Q: What does PET-OMAD-S (machine-learned potential) give for Sn3N4 (tin nitride) (P31c, #159)?
A: The cell volume (28 atoms) is 473.4 Å³.

Task: estimate the PBE+D3(BJ) result for CdZnP2S6 (C2, #5).
Answer: cell volume 408.3 Å³, number of formula units Z 2 and volume per atom 20.42 Å³